Simulation summary

DFT-LDA run on Co₂SbAsS₂ [P2₁] finished: volume of the conventional unit cell (Z = 2) = 176.7 Å³, volume per atom = 14.73 Å³
PET-MAD-S 1.6 (machine-learned potential) run on CsCl-type RbBr [Pm-3m] finished: volume of the unit cell (2 atoms) = 70.90 Å³
PET-MAD-S 1.6 (machine-learned potential) run on PtTi₂Si₂ [P4/mbm] finished: unit-cell volume (10 atoms) = 147.8 Å³
r2SCAN+rVV10 run on VNbO₅ [P4] finished: volume of the conventional unit cell (14 atoms) = 180.2 Å³, volume per atom = 12.87 Å³
SOGGA11 run on PdPtTiMg [F-43m] finished: cell volume V = 256.2 Å³, number of formula units Z = 4, volume per atom = 16.01 Å³
HSE06 hybrid DFT run on TiTa3WB5O20 [Imm2] finished: unit cell volume (120 atoms) = 1036 Å³
DFT (PBE) run on SnOS [P2₁3] finished: cell volume V = 195.9 Å³, number of formula units Z = 4
r2SCANh run on SnCdCu₂SeS₃ [Cm] finished: volume of the unit cell = 351.2 Å³, number of atoms in the cell = 16
DFT-LDA run on Ge₃Si₃N₈ [Pm] finished: volume of the conventional unit cell = 158.0 Å³, number of formula units Z = 1
r2SCAN+D3(BJ) run on LuBrI2 [P21/m] finished: cell volume = 294.6 Å³, number of formula units Z = 2
r2SCAN+U run on TiRhGdO₅ [Pbam] finished: unit cell volume (32 atoms) = 379.5 Å³
PET-OMat-S (machine-learned potential) run on Al₂InP₃ [P3m1] finished: volume of the conventional unit cell (Z = 2) = 271.2 Å³, volume per atom = 22.60 Å³